Sr3PaTi2O9 in P-3m1 / DFT-r2SCAN / magnetisation 0.057 T / spin polarisation at Fermi level 100 %
Fe2ScTiO6 in R3 / r2SCAN+U / magnetisation 0.11 T
V12Ni in R-3m / DFT-r2SCAN / magnetisation 0.078 T / spin polarisation at Fermi level 19 %
BaLa3Ni2O8 in Amm2 / r2SCAN+U / magnetisation 0.18 T
Fr2VCl6 in I4/mmm / r2SCAN+U+rVV10 / magnetisation 0.043 T
Sc3Mg3In2 in Pmmm / DFT-r2SCAN / magnetisation 0.056 T / spin polarisation at Fermi level 25 %
V4CH3 in R-3m / DFT-r2SCAN / magnetisation 0.19 T / spin polarisation at Fermi level -20 %